- Zr2Cu (I4/mmm, tetragonal): r²SCAN one-dimensional rms displacement of Zr atoms at 298 K 0.081 Å, one-dimensional rms displacement of Cu atoms at 298 K 0.134 Å
- YPt7Ge2 (I4/mmm, tetragonal): r²SCAN interband ε_2 averaged over 800–2500 nm 31